Simulation summary

r²SCAN+rVV10 predicts that CdGe₃Se₄ in R3m has a volume of the conventional unit cell (hexagonal axes) of 554.2 Å³, a number of atoms in the cell of 24 and a volume per atom of 23.09 Å³. r2SCAN gives SrIrSiN in P4/nmm a volume of the conventional unit cell of 135.6 Å³ and a number of formula units Z of 2. PBEsol gives SnO2 in P6422 a volume of the conventional unit cell of 203.4 Å³ and a number of formula units Z of 3. MACE-MPA-0 (machine-learned potential) predicts that Hf₂PdAu₃ in P4mm has a volume of the conventional unit cell (6 atoms) of 109.5 Å³. MACE-MPA-0 (machine-learned potential) gives HfTi3Si2Ge2 in Pm a volume of the conventional unit cell of 127.7 Å³ and a number of atoms in the cell of 8. PBEsol gives Si₄As₇N in R3 a volume of the conventional unit cell (hexagonal axes) of 602.5 Å³, a number of atoms in the cell of 36 and a volume per atom of 16.74 Å³. r2SCAN predicts that LaLuAl₂O₆ in I4̄2m has a volume of the conventional unit cell (20 atoms) of 207.9 Å³. r2SCAN gives hexagonal Y₂Ni₇ a volume of the conventional unit cell (Z = 4) of 497.5 Å³. rSCAN gives Be2Mg2Se3Te in R3m a volume of the conventional unit cell (hexagonal axes) of 554.1 Å³ and a number of atoms in the cell of 24. LAK gives CsAsN₂ in Fd3̄m a volume of the conventional unit cell of 548.2 Å³, a number of atoms in the cell of 32 and a volume per atom of 17.13 Å³. optB88-vdW gives Mg₅ZnO₆ in P2/m a volume of the conventional unit cell (12 atoms) of 116.9 Å³ and a volume per atom of 9.741 Å³. LDA predicts that Ti₃MgC in Pm3̄m has a volume of the conventional unit cell (Z = 1) of 73.15 Å³.